Computed values

GaPrO3 (Pnma, No. 62)
functional: r2SCAN
unit-cell volume: 234.0 Å³
number of formula units Z: 4

Te2SeO9 (P-3c1)
functional: r²SCAN+rVV10
volume of the unit cell: 255.1 Å³
number of formula units Z: 2

NiAcGe (I41md, No. 109)
functional: r2SCAN
cell volume (12 atoms): 273.8 Å³

Li3Hg2PtO6 (C2/m)
functional: r2SCAN
unit-cell volume: 277.4 Å³
number of atoms in the cell: 24

ZnTiO3 (C2/m)
functional: MACE-MPA-0 (machine-learned potential)
unit cell volume: 240.6 Å³
number of formula units Z: 4

Ta2LiAgO6 (Cmmm, No. 65)
functional: PET-OMat-S+D3(BJ) (machine-learned potential)
cell volume: 237.7 Å³
number of formula units Z: 2

RuFeSr2O6 (I4/m, No. 87)
functional: r²SCAN+U
volume of the conventional unit cell: 241.2 Å³
number of atoms in the cell: 20
volume per atom: 12.06 Å³

SnCl3 (P-31m, No. 162)
functional: LDA
volume of the unit cell (Z = 2): 201.7 Å³